| Formula | Symmetry | Method | Result |
|---|---|---|---|
| Sr4ZnCd | Cmmm | PET-MAD-S 1.6 (machine-learned potential) | unit-cell volume 468.8 Å³; number of formula units Z 2; volume per atom 39.06 Å³ |
| Fe2Co2Cu5Au3 | Cm | DFT-r2SCAN | unit cell volume 317.0 Å³; number of formula units Z 2; volume per atom 13.21 Å³ |
| Ni2PdPt3Sb6 | R-3 | r²SCAN+rVV10 | conventional cell volume (hexagonal axes) 697.6 Å³; number of atoms in the cell 36 |
| LaGe3 | Cmcm | DFT-r2SCAN | unit-cell volume (Z = 4) 371.7 Å³; volume per atom 23.23 Å³ |
| ZrTiSi | I4/mmm | r²SCAN+SOC | volume of the unit cell 210.7 Å³; number of formula units Z 4; volume per atom 17.56 Å³ |
| Cs3AgI2 | P-3m1 | DFT-r2SCAN | unit cell volume 286.9 Å³; number of atoms in the cell 6; volume per atom 47.82 Å³ |
| In3W | Fm-3m | DFT-PBE | unit cell volume (Z = 4) 347.3 Å³; volume per atom 21.71 Å³ |
| L21 Fe2VSn | - | B3LYP | unit cell volume 233.1 Å³; number of atoms in the cell 16 |